At the DFT (LDA) level, Y2SeSTe (space group Imm2) shows a conventional cell volume of 290.0 Å³, a number of formula units Z of 2 and a volume per atom of 29.00 Å³.
According to r2SCAN+U, VO (vanadium(II) oxide) (space group P-6m2) has a conventional cell volume (Z = 1) of 19.66 Å³.
At the vdW-DF-cx level, YAuZn2Ge (space group I4mm) shows a conventional cell volume of 184.1 Å³ and a number of atoms in the cell of 10.
At the DFT (LDA) level, VNb2C (space group P63/mmc) (remark: not the ground state; doubtful) shows a conventional cell volume (Z = 2) of 108.8 Å³.
According to DFT-PBEsol, Cs6TeSO8F2 (space group F-43m) has a conventional cell volume (72 atoms) of 1740 Å³.
At the DFT-PBE level, KB2H7 (space group C2) shows a conventional cell volume of 239.2 Å³ and a number of formula units Z of 2.
According to DFT-PBE, Zr2Pt3Ga2 (space group P63/mmc) has a conventional cell volume (Z = 2) of 246.1 Å³.
According to r2SCAN+D3(BJ)-ATM, Zr4Ta4AgAu3 (space group I4mm) has a conventional cell volume (Z = 2) of 456.2 Å³.
According to GFN1-xTB (tight binding), B2NAs (space group R3m) has a conventional cell volume (hexagonal axes) of 230.9 Å³ and a number of atoms in the cell of 24.
According to DFT-r2SCAN, MoAl5 (space group P6322) has a conventional cell volume of 181.2 Å³ and a number of formula units Z of 2.
At the PET-OMat-S+D3(BJ) (machine-learned potential) level, Al5P4As (space group Imm2) shows a conventional cell volume of 414.5 Å³ and a number of atoms in the cell of 20.
At the DFT-r2SCAN level, ZrTaMn2 (space group P4/mmm) shows a conventional cell volume of 60.20 Å³ and a number of atoms in the cell of 4.